Simulation summary

| crystal | space group | system | method | highest power factor over relaxation time (300 K) [×10¹⁰ W/(m K² s)] | highest power factor over relaxation time (600 K) [×10¹⁰ W/(m K² s)] | highest power factor over relaxation time (900 K) [×10¹⁰ W/(m K² s)] |
|---|---|---|---|---|---|---|
| BaAlNbO5 | C2/c, no. 15 | hole carriers | r2SCAN with spin–orbit coupling | 22 | 32 | 35 |
| C4H6AgN3O3S | P-1, no. 2 | n-type carriers | HSE06 with spin–orbit coupling | 7.1 | 14 | 17 |
| Bi(HSeO3)(SeO3) | Cc, no. 9 | n-type carriers | r2SCAN with spin–orbit coupling | 7.4 | 14 | 18 |
| GaNb3O9 | Pmc2_1, no. 26 | n-type carriers | HSE06 with spin–orbit coupling | 12 | 25 | 33 |